formula & space group & functional & result \\
\hline
Cd1 Fe1 Rh2 & P4/mmm, #123 & PBEsol+DMFT at 600 K with a fixed double counting & magnetic-ion share of the DMFT DOS at the gap edge where that share is smaller (0 if gapless or if a wide band sets the gap) 0.00 %; mean long-time local moment on iron in dynamical mean-field theory 2.93 μ_B \\
Fe1 Sc4 Zn1 & C2/c, #15 & r2SCAN & largest sphere-integrated spin magnetisation 1.86 μ_B \\